We ran r2SCAN+rVV10 on Mg (0001) (P63/mmc) on top of BAs (110) (F-43m) and found that its smallest cross-interface atomic separation is 2.37 Å and its interface dipole (ID) is -1.07 eV.